First-principles data

[PBEsol+D3] InS (indium monosulfide) in Pnnm, #58 (remark: doubtful: it relaxed to a cell whose proportions differ from the given one's by over 8%): volume of the unit cell (Z = 4) = 177.5 Å³, volume per atom = 22.18 Å³